{"formula": "La2TeO6", "sg": "P21/c", "xc": "r2SCAN shifted to the HSE06 gap", "refractive index at 589 nm (along c)": 1.90, "refractive index at 589 nm (perpendicular to the bc plane)": 1.93, "refractive index at 589 nm (along b)": 1.94}
{"formula": "C11H14N3O5P", "sg": "P-1", "xc": "r2SCAN+rVV10", "electron density of states mass [m_e]": 13, "effective density of conduction states at 300 K [per cm³]": 1.2e+21, "distance to the next conduction band [eV]": 0.00, "hole mass [m_e]": 35, "hole density of states mass [m_e]": 14, "effective density of valence states at 300 K [per cm³]": 1.3e+21}
{"formula": "NiAl2TeO6", "sg": "C2/c", "xc": "r2SCAN+U", "elastic constant (C44) [GPa]": 80.8, "elastic constant (C55) [GPa]": 60.8, "elastic constant (C66) [GPa]": 58.9, "elastic constant (C15) [GPa]": -4.9, "elastic constant (C25) [GPa]": 18.0, "elastic constant (C35) [GPa]": 14.6}
{"formula": "orthorhombic barium indate", "case": "(001) biaxial strain, ε = +1%", "xc": "DFT-PBEsol", "lowest optical phonon at the zone centre (negative if imaginary) [cm⁻¹]": 78.98}